Calculated properties

crystal; space group; functional; result
Ti4GeSi7; I212121; r2SCAN meta-GGA; "cell volume 681.1 Å³; number of formula units Z 4"
tetragonal In₃PSb₂; I-4m2; DFT (PBE); unit-cell volume (12 atoms) 398.2 Å³
cotunnite-type SnCl₂; -; DFT (PBEsol); "cell volume V 307.0 Å³; number of formula units Z 4; volume per atom 25.58 Å³"
rhombohedral ordered Al₁.₅In₀.₅O₃; R3; DFT-LDA; "cell volume (hexagonal axes, 30 atoms) 277.2 Å³; volume per atom 9.239 Å³"